Simulation summary

Q: What does r2SCAN+U give for U2TlO6 [Imma]?
A: The magnetic moment is 0.00 μB/formula unit.

Task: estimate the r2SCAN meta-GGA result for cubic strontium tin oxide [Pm-3m].
Answer: magnetic moment 0.00 μB/formula unit

Task: estimate the DFT (PBE) result for Pt4Cu3CaO12 [Im-3].
Answer: magnetic moment 3.0 μB/formula unit

Task: estimate the r2SCAN meta-GGA result for Ru2CoP2O10 [P21/c].
Answer: magnetic moment 0.00 μB/formula unit

Q: What does HSEsol give for scheelite-type sodium rhenate(VII)?
A: The magnetic moment is 0.00 μB/formula unit.

Q: What does r2SCAN meta-GGA give for Ca3GeSi2O9 [P-1]?
A: The magnetic moment is 0.00 μB/formula unit.

Task: estimate the r2SCAN meta-GGA result for SnAlCaN3 [R3m].
Answer: magnetic moment 0.00 μB/formula unit

Q: What does r2SCAN+rVV10 give for CuCs2O3 [Cmcm]?
A: The magnetic moment is 0.00 μB/formula unit.

Task: estimate the r2SCAN meta-GGA result for rhenium mononitride in the tungsten carbide structure.
Answer: magnetic moment 0.00 μB/formula unit

Q: What does DFT (PBE) give for AlOBr (aluminium oxybromide) [Pca21]?
A: The magnetic moment is 0.00 μB/formula unit.

Q: What does r2SCAN meta-GGA give for Fe3Ni6Si3O16 [Pmm2] (remark: the magnetic order is undecided)?
A: The magnetic moment is 6.00 μB/formula unit.

Q: What does r2SCAN+rVV10 give for IrTe2I [P21/c]?
A: The magnetic moment is 0.00 μB/formula unit.

Q: What does r2SCAN meta-GGA give for VAu2 [I4/mmm] (remark: not the ground state)?
A: The magnetic moment is 2.22 μB/formula unit.

Q: What does r2SCAN meta-GGA give for V2Rb7F11 [I4/mmm]?
A: The magnetic moment is 0.00 μB/formula unit.

Task: estimate the r2SCAN meta-GGA result for Mn6MgSe5Te2 [R3m] (remark: not the ground state).
Answer: magnetic moment 30.00 μB/formula unit

Q: What does r2SCAN meta-GGA give for scheelite-type lithium scandium tetrafluoride?
A: The magnetic moment is 0.00 μB/formula unit.